monoclinic BiSe2 (No. 12), at 300 K by r2SCAN+rVV10 → frequency at 50% cumulative lattice thermal conductivity 28 cm^-1, frequency at 90% cumulative lattice thermal conductivity 88 cm^-1
orthorhombic ZnCuBa2 (No. 38) by r2SCAN → interband part of Im ε(ω) at a photon energy of 0.5 eV 77, interband part of Im ε(ω) at a photon energy of 0.75 eV 52, interband part of Im ε(ω) at a photon energy of 1 eV 28, interband part of Im ε(ω) at a photon energy of 1.25 eV 23, interband part of Im ε(ω) at a photon energy of 1.5 eV 18, interband part of Im ε(ω) at a photon energy of 2 eV 7.7
monoclinic ZrO2, complex formed by a substitutional Cl impurity at the O site and a substitutional Ta impurity at the Zr site by HSE06 (remark: shallow levels aren't counted) → max. stable charge state 4 e, min. stable charge state -2 e
orthorhombic Cu3RhCa4 (No. 25) by r2SCAN → plasma frequency 3.67 eV, root-mean-square Fermi velocity 4.87 ×10⁵ m/s, product of resistivity and mean free path 19.3 ×10⁻¹⁶ Ω m², lowest plasma frequency ωp 2.63 eV, Drude plasma energy (maximum over directions) 4.73 eV, ρ0λ along the best axis 12.4 ×10⁻¹⁶ Ω m²